DFT results

compound & space group & functional & remark & result \\
\hline
Na2BiNbO6 & R3 & DFT-r2SCAN & - & unit cell volume (hexagonal axes, Z = 3) 407.1 Å³; volume per atom 13.57 Å³ \\
Cd$_6$S$_5$Se & P$\bar{4}$m2 & PBE+D3(BJ) & - & unit cell volume 310.8 Å³; number of atoms in the cell 12 \\
AlB$_3$N$_4$ & Pmm2 & GFN1-xTB (tight binding) & doubtful: it relaxed to a cell whose proportions differ from the given one's by over 8% & unit cell volume 92.14 Å³; number of atoms in the cell 8 \\
PbTe$_2$ & Pnnm & DFT-r2SCAN & - & unit cell volume (6 atoms) 236.7 Å³; volume per atom 39.44 Å³ \\
NaYSe$_2$ & R$\bar{3}$m & MACE-MPA-0+D3(BJ) (machine-learned potential) & - & unit cell volume (hexagonal axes, Z = 3) 298.4 Å³ \\
SbP & P2/m & r2SCAN+rVV10 & - & unit cell volume 99.44 Å³; number of atoms in the cell 4 \\
GaBP2 & R3m & vdW-DF-C09 & - & unit cell volume (hexagonal axes, 24 atoms) 384.2 Å³ \\
Ti$_2$Ni$_2$Zn$_3$ & R$\bar{3}$m & DFT-PBEsol & - & unit cell volume (hexagonal axes) 284.3 Å³; number of formula units Z 3 \\
La$_2$Co$_2$PbGe$_3$Si$_2$ & Iba2 & MACE-MPA-0 (machine-learned potential) & - & unit cell volume (Z = 4) 781.2 Å³; volume per atom 19.53 Å³ \\
HfZn2Ga & F222 & DFT-PBEsol & - & unit cell volume 260.2 Å³; number of formula units Z 4; volume per atom 16.26 Å³ \\
Ti$_2$Ta$_2$VC$_5$ & I4/mmm & DFT-r2SCAN & - & unit cell volume 207.2 Å³; number of formula units Z 2 \\
HfCoAl$_5$ & P4/mmm & BEEF-vdW & - & unit cell volume 112.4 Å³; number of formula units Z 1 \\
NaGdAg$_6$V$_8$O$_8$F$_{32}$ & P1 & DFT-r2SCAN & - & unit cell volume (56 atoms) 725.2 Å³ \\
Ge$_2$Si & Pmn2$_1$ & DFT (LDA) & - & unit cell volume (Z = 4) 256.4 Å³ \\
antiperovskite La$_3$AlN & Pm$\bar{3}$m & DFT-r2SCAN & - & unit cell volume 132.4 Å³; number of atoms in the cell 5 \\
Cs$_3$Ag$_2$AuBi$_2$ & C2/m & DFT-r2SCAN & - & unit cell volume 621.0 Å³; number of formula units Z 2; volume per atom 38.81 Å³ \\